{"compound": "Mg6Zn2N", "space_group": "P4/mmm", "method": "DFT-PBEsol", "unit-cell volume (9 atoms) [Å³]": 155.1, "volume per atom [Å³]": 17.24}
{"compound": "LaPtSi", "space_group": "Fdd2", "method": "r2SCAN+rVV10", "cell volume V [Å³]": 528.1, "number of formula units Z": 8}
{"compound": "ordered HgS0.5Se0.5", "space_group": "P63mc", "method": "Stillinger-Weber (force field)", "unit cell volume [Å³]": 212.5, "number of atoms in the cell": 8}
{"compound": "YIr2Zn3", "space_group": "P6/mmm", "method": "r2SCAN+rVV10", "cell volume V (6 atoms) [Å³]": 98.88}